Computed values

Calculations on NaInGeSe4 (I-4) with r²SCAN+rVV10 yield a mean Bader basin volume V_Bader of Na of 10.5 Å^3, a mean Bader basin volume V_Bader of In of 21.0 Å^3, a mean Bader basin volume V_Bader of Ge of 15.2 Å^3 and a mean Bader basin volume V_Bader of Se of 36.5 Å^3.
Calculations on BiSc2F3 (P2/m) with r²SCAN+rVV10 yield a V/N of 20 A^3/atom.
Calculations on BaMgGa3 (I-4m2) with MACE-MPA-0 (machine-learned potential) yield a stiffness matrix element C44 of 33.89 GPa, a Poisson's ratio (Voigt–Reuss–Hill average) of 0.237, a polycrystalline longitudinal sound velocity of 3.835 km s⁻¹, a v_t (polycrystal) of 2.251 km s⁻¹ and a Debye temperature derived from elastic moduli of 256.2 K.
With EV93, we obtain for a neutral Li interstitial in GeS2O8 (C2/m) (33-atom cell) a calculated max. energy gap near E_F of 2.330 eV and a calculated E_gap (HOMO-LUMO) of 0.462 eV.
Calculations on Pd3In2 (P-3m1) with HSE06 (remark: doubtful: it includes the strain energy of another functional's geometry) yield a ΔH_f of -0.5 eV/atom.
With r²SCAN shifted to the HSE06 gap, we obtain for Al8SiO14 (Pmc21) an energy at which direct absorption first reaches 1 per micrometre of 6.45 eV, a calculated offset of the absorption onset above the band gap of 1.33 eV, an energy at which direct absorption first reaches 10 per micrometre of 7.66 eV, an α at 589 nm (direct transitions only) of 0.00 per μm and a photovoltaic efficiency limit of a 0.5 μm film from direct optical transitions of 0.0 %.
With r²SCAN+rVV10 shifted to the HSE06 gap, we obtain for SrSnSe2 (Pmc21) an index of refraction along a at a wavelength of 589 nm of 4.49, an index of refraction along b at a wavelength of 589 nm of 3.84 and a n (E ∥ c, λ = 589 nm) of 3.27.
Calculations on GdFeGeO5 (Pbam) with r²SCAN+U yield an energy above hull (E_hull) of 12 meV atom⁻¹ and a mass per unit volume of 6.62 g/cc.
With HSE06, we obtain for Zn2Si2AsP3 (C2) a calculated E_g (direct) of 1.89 eV and a bandgap calculated with spin–orbit coupling (SOC) of 1.87 eV.
With r²SCAN with HSE06 band edges, we obtain for K on In's site in ZnInGaO4 (R3m) (remark: further charges may be stable) a trap level E_t − E_v (−/2−) of 1.22 eV and a trap depth E_c − E_t (−/2−) of 1.79 eV.
Calculations on Ti3CrB4 (Pmmm) with r2SCAN yield a bulk modulus of 216 GPa.
Calculations on hole transport in Ba2ZnSi2O7 (C2/c) with r²SCAN + spin-orbit coupling yield a maximum S²σ/τ at 300 K of 10 ×10¹⁰ W/(m K² s), a maximum S²σ/τ at 600 K of 16 ×10¹⁰ W/(m K² s) and a maximum S²σ/τ at 900 K of 16 ×10¹⁰ W/(m K² s).
With HSE06, we obtain for N_{Te} in Hg2BeTe3 (Cmc21) (site 4a: 0 0.37 0.84) a trap level E_t − E_v (0/−) of 0.02 eV and a trap depth E_c − E_t (0/−) of 1.20 eV.
Calculations on Ti6CrWFe4 (I4/mmm) with r2SCAN yield a V/N of 13 A^3/atom.
Calculations on Sr_{Zn} in scheelite-type SrZnF4 (growth conditions most conducive to defect formation) with r²SCAN with HSE06 band edges yield a midgap formation energy of 0.73 eV.
With r²SCAN+rVV10, we obtain for AlCl3 (C2/m) (T = 600 K) a phononic part of the thermal conductivity for heat flow along the crystallographic a axis of 4.7 W/mK, a b-axis lattice thermal conductivity of 4.7 W/mK and a lattice thermal conductivity along the c axis of 1.1 W/mK.
With PBEsol+DMFT at 600 K with a fixed double counting, we obtain for Re3Tc3MnB3 (P63mc) (double counting: fixed, kelvin: 600) a magnetic-ion share of the DMFT DOS at the gap edge where that share is smaller (0 if gapless or if a wide band sets the gap) of 0.00 %.
Calculations on YSb3S6 (P21/m) with r²SCAN + spin-orbit coupling (remark: The undoped crystal's own electrons and holes change the coefficient by 10 μV/K or more up to 10¹⁸ per cm³ at 900 K, and the second set's often at heavier doping and lower temperature too. Those values hang on the gap, and on giving electrons and holes the same relaxation time. r2SCAN usually makes a gap too narrow. HSE06 gives these bands a gap of 1.49 eV) yield a thermoelectric power of the undoped crystal along its lowest-resistivity direction at 600 K of -317 μV/K, a thermoelectric power of the undoped crystal along its lowest-resistivity direction at 900 K of -192 μV/K, a zero-doping Seebeck coefficient at 600 K in the second most conductive principal direction of -520 μV/K, a zero-doping Seebeck coefficient at 900 K in the second most conductive principal direction of -400 μV/K, a Seebeck coefficient α without doping (third most conductive axis, T = 600 K) of 427 μV/K and a Seebeck coefficient α without doping (third most conductive axis, T = 900 K) of 298 μV/K.
With r2SCAN, we obtain for WMnIr6 (P-6m2) a density of states at the Fermi energy including spin-orbit interaction of 0.53 per eV per atom and a SOC-corrected cohesive energy of 6.45 eV/atom.
With r²SCAN+U shifted to the HSE06 gap, we obtain for Na2CdMoF8 (C2/m) a calculated offset of the absorption onset above the band gap of 2.91 eV, an energy at which direct absorption first reaches 10 per micrometre of 5.77 eV, an α at 589 nm (direct transitions only) of 0.00 per μm and a photovoltaic efficiency limit of a 0.5 μm film from direct optical transitions of 0.4 %.
Calculations on AuIn2Ag2Sb (R-3m) with HSE06 (remark: doubtful: it includes the strain energy of another functional's geometry) yield a ΔH_f of -0.1 eV/atom.
With WC, we obtain for a sheet of WMoS3Se (+2% uniaxial strain in its plane, at right angles to a shortest lattice vector) a m_e* of 0.37 m_e.
Calculations on Eu2SnS4 (Pbam) with r²SCAN+rVV10 yield a worst-axis resistivity scaling figure of merit ρ_0 × λ of 163 ×10⁻¹⁶ Ω m².
Calculations on SnClF (Pnma) with r²SCAN+rVV10 yield a V_zz(F) of -6.68 ×10²¹ V/m² and an asymmetry parameter of the electric field gradient at F of 0.22.
Calculations on Sr4AgF10 (R-3m) with r2SCAN yield an energy above hull (E_hull) of 47 meV atom⁻¹, a cohesive energy (E_coh) of 4.87 eV/atom and a mass per unit volume of 4.61 g/cc.
With r2SCAN, we obtain for Ca2AlSbO6 (P21/c) an Al–O nearest-neighbor distance of 1.92 angstrom, a Sb–O nearest-neighbor distance of 1.98 angstrom and a Ca–O nearest-neighbor distance of 2.34 angstrom.
Calculations on CoRhAs2 (P21/m) with r2SCAN yield a μ_Co of 0.75 μB.
With r2SCAN, we obtain for Hf2TiZn6 (P6/mmm) a 5d orbital population per Hf atom (occupied states) of 3.7, a band center ε_5d − E_F of occupied Hf states of -2.04 eV, a 3d orbital population per Ti atom (occupied states) of 3.2, a band center ε_3d − E_F of occupied Ti states of -1.32 eV, a 3d orbital population per Zn atom (occupied states) of 9.9 and a band center ε_3d − E_F of occupied Zn states of -7.35 eV.
Calculations on CaIn4Ga2 (P4/nbm) with r2SCAN yield an unscreened plasma energy of the conduction electrons of 4.60 eV, an unscreened plasma energy (minimum over polarisation directions) of 3.34 eV, an energy of the lowest-lying plasmon of 11.78 eV, a plasmonic quality factor −ε_1/ε_2 at 633 nm of 0.10, a solar absorptance of an opaque sample of 33 % and a luminous transmittance T_lum for a 10 nm thin film of 11 %.
With r²SCAN+rVV10, we obtain for Si23.1Zn15.4O61.5 glass (remark: a learned potential made the glass) a dens. of 3.23 g/cc.
With r2SCAN, we obtain for ZrW2O8 (P213) a NLO coefficient d_powder of 0.14 pm/V, a max. d_SHG (all polarizations parallel) of 0.20 pm/V, a RI of 1.84 and a Miller's delta of 0.011 pm/V.
With PBEsol, we obtain for Y4ZnN3 (P63/mmc) (remark: the magnetic order is undecided) a magnetic moment of 0.1 μB per atom.